DFT results

formula	space group	system	expt.	theory	remark	result
Sr4Se3S	P4/mmm	S vacancy	-	DD-RSH-CAM	further charges may be stable	(1+/2+) double donor level above the valence band 1.98 eV; (1+/2+) double donor level below the conduction band 1.81 eV; (0/1+) donor level above the valence band 3.11 eV; (0/1+) donor level below the conduction band 0.68 eV
yttrium fluoride (YF3)	P63/m	S(F)	-	HSE06	further charges may be stable	(2+/3+) triple donor level above the valence band 2.90 eV; (2+/3+) triple donor level below the conduction band 7.53 eV; (1+/2+) double donor level above the valence band 3.42 eV; (1+/2+) double donor level below the conduction band 7.01 eV; (0/1+) donor level above the valence band 4.10 eV; (0/1+) donor level below the conduction band 6.33 eV
CuMg2InS4	I-42m	Zn(Cu)	-	HSE06	further charges may be stable	(0/1+) donor level above the valence band 2.35 eV; (0/1+) donor level below the conduction band 0.05 eV
monoclinic ZrO2	P21/c	Nb on Zr's site next to a vacancy of O	-	PBE0	-	(2+/3+) triple donor level above the valence band 3.49 eV; (1+/2+) double donor level above the valence band 4.08 eV; (0/1+) donor level above the valence band 4.27 eV; (1-/0) acceptor level above the valence band 4.92 eV; (2-/1-) double acceptor level above the valence band 5.54 eV; (3-/2-) triple acceptor level above the valence band 5.61 eV
Ca6SnO8	Fm-3m	v(O), Wyckoff position 24e at (0.22, 0, 0)	-	HSE06	further charges may be stable	(1+/2+) double donor level above the valence band 2.59 eV; (1+/2+) double donor level below the conduction band 2.32 eV; (0/1+) donor level above the valence band 2.96 eV; (0/1+) donor level below the conduction band 1.95 eV
2H-silicon carbide	-	P(C)	SiC (6H, P63mc): defect level below the conduction band 110 meV (for P, donor, quasicubic (k1, k2) sites unresolved, P-implanted and annealed layer, electrical measurements), defect level below the conduction band 80 meV (for P, donor, shallowest level)	r2SCAN with HSE06 band edges	further charges may be stable	(0/1+) donor level above the valence band 3.12 eV; (0/1+) donor level below the conduction band 0.05 eV
La3CuSiSe7	P63	N(Se), Wyckoff site 6c, atomic coordinates 0.11, 0.58, 0.73	-	r2SCAN+rVV10 with HSE06 band edges	further charges may be stable	(1-/0) acceptor level above the valence band 0.50 eV; (1-/0) acceptor level below the conduction band 1.77 eV
CaAl4S7	Pmn21	S(Al), Wyckoff position 4b at (0.12, 0.65, 0.22)	-	HSE06	-	(0/1+) donor level above the valence band 1.65 eV; (0/1+) donor level below the conduction band 2.87 eV; (1-/0) acceptor level above the valence band 1.66 eV; (1-/0) acceptor level below the conduction band 2.86 eV; (3-/1-) transition level above the valence band 3.17 eV; (3-/1-) transition level below the conduction band 1.35 eV
chalcopyrite InGaP2	-	P(In)	-	HSE06	-	(1+/2+) double donor level above the valence band 0.89 eV; (1+/2+) double donor level below the conduction band 1.08 eV; (0/1+) donor level above the valence band 1.16 eV; (0/1+) donor level below the conduction band 0.80 eV; (1-/0) acceptor level above the valence band 1.77 eV; (1-/0) acceptor level below the conduction band 0.20 eV
beta-HgS	F-43m	interstitial H	-	HSE06	-	(0/1+) donor level above the valence band 0.39 eV; (0/1+) donor level below the conduction band 0.00 eV
cesium tetraazidopalladate(II) (Cs2Pd(N3)4)	P21/c	C(N), Wyckoff position 4e at (0.29, 0.63, 0.39)	-	r2SCAN with HSE06 band edges	further charges may be stable	(1-/0) acceptor level above the valence band 1.70 eV; (1-/0) acceptor level below the conduction band 1.31 eV
amorphous Si3N4	-	Pd on Si's site, mean over sites	-	HSE06	this method failed its lab check in oxides; a learned potential made the glass	(1-/0) acceptor level above the valence band 1.19 eV; (1-/0) acceptor level below the conduction band 3.01 eV; (2-/1-) double acceptor level above the valence band 1.92 eV; (2-/1-) double acceptor level below the conduction band 2.29 eV; (3-/2-) triple acceptor level above the valence band 3.14 eV; (3-/2-) triple acceptor level below the conduction band 1.07 eV